Simulation summary

r2SCAN+rVV10 gives GeIr2O7 (space group P21/c) a ρ_calc of 9.37 g/cm^3, an energy relative to the most stable decomposition products of 52 meV atom⁻¹, an atomization energy per atom of 5.04 eV atom⁻¹ and a total DOS at the Fermi energy of 0.21 per eV per atom.
r²SCAN predicts that Th2Cu3 (space group Cmcm) has a ρ_calc of 10.52 g/cm^3, an energy relative to the most stable decomposition products of 11 meV atom⁻¹, an atomization energy per atom of 4.86 eV atom⁻¹ and a total DOS at the Fermi energy of 0.83 per eV per atom.
r²SCAN predicts that Mg4Si (space group P-421c) has a ρ_calc of 1.92 g/cm^3, an energy relative to the most stable decomposition products of 204 meV atom⁻¹, an atomization energy per atom of 2.22 eV atom⁻¹ and a total DOS at the Fermi energy of 0.39 per eV per atom.
r2SCAN+rVV10 gives amorphous Sb30Si10Se60 (remark: a learned potential made the glass) a volumetric mass density of 4.677 g/cm^3, a modulus of elasticity of 18.399 GPa, an average CN of 2.573, a mean bond length ⟨d⟩ of 2.545 angstrom and a formation energy of -0.247 eV atom⁻¹.
r²SCAN gives Sr3MgGeP4 (space group C2) a ρ_calc of 3.46 g/cm^3, an energy relative to the most stable decomposition products of 56 meV atom⁻¹ and an atomization energy per atom of 3.75 eV atom⁻¹.
r2SCAN+rVV10 predicts that glassy SiMgOx (Si:Mg = 73:27) (remark: a learned potential made the glass) has a volumetric mass density of 2.399 g/cm^3, a modulus of elasticity of 69.993 GPa, an average number of nearest neighbors per cation of 4.104, a mean bond length ⟨d⟩ of 1.733 angstrom and a formation energy of -2.964 eV atom⁻¹.
In the lab, PmBr3 (PuBr3 type, Cmcm) shows a density of 5.38 g/cm³. r2SCAN+rVV10 predicts that PmBr3 (space group R-3) has a ρ_calc of 4.36 g/cm^3.
r2SCAN+rVV10 gives Sn3SiO5 (space group Pnma) a ρ_calc of 5.11 g/cm^3, an energy relative to the most stable decomposition products of 81 meV atom⁻¹ and an atomization energy per atom of 5.19 eV atom⁻¹.
r2SCAN+rVV10 gives amorphous Si88Ge7B5 oxide (remark: a learned potential made the glass) a volumetric mass density of 2.359 g/cm^3, a modulus of elasticity of 69.215 GPa, an average number of nearest neighbors per cation of 3.951, a mean bond length ⟨d⟩ of 1.620 angstrom and a formation energy of -2.861 eV atom⁻¹.
As measured, Bi2SnTe4 (R-3m) has a density of 7.49 g/cm³ (trigonal, calculated from lattice parameters). r2SCAN+rVV10 predicts that Bi2SnTe4 (space group R-3m) has a ρ_calc of 7.30 g/cm^3, an energy relative to the most stable decomposition products of -4 meV atom⁻¹ and an atomization energy per atom of 2.91 eV atom⁻¹.
r2SCAN+rVV10 predicts that InAlO3 (space group P63/mmc) has a ρ_calc of 5.84 g/cm^3, an energy relative to the most stable decomposition products of 31 meV atom⁻¹ and an atomization energy per atom of 5.60 eV atom⁻¹.
r²SCAN predicts that Ba3Sb2O6 (space group P-1) has a ρ_calc of 5.57 g/cm^3, an energy relative to the most stable decomposition products of -35 meV atom⁻¹ and an atomization energy per atom of 4.97 eV atom⁻¹.
r²SCAN predicts that Ga2(HPO3)3 (space group P63/m) has a ρ_calc of 3.18 g/cm^3, an energy relative to the most stable decomposition products of -9 meV atom⁻¹ and an atomization energy per atom of 4.69 eV atom⁻¹.
r²SCAN predicts that MnNiAl2 (space group Fm-3m) (no spin) has a ρ_calc of 5.90 g/cm^3, an atomization energy per atom of 4.08 eV atom⁻¹ and a total DOS at the Fermi energy of 0.531 per eV per atom.
r2SCAN+rVV10 gives glassy Ge–Sb–Te (23 at.% Ge, 23 at.% Sb and 54 at.% Te) (remark: a learned potential made the glass) a density d of 5.72 g/cm^3.
r²SCAN gives YFe5CoNi3Si4 (space group Ima2) a ρ_calc of 6.69 g/cm^3, an energy relative to the most stable decomposition products of 134 meV atom⁻¹, an atomization energy per atom of 5.00 eV atom⁻¹ and a total DOS at the Fermi energy of 0.63 per eV per atom.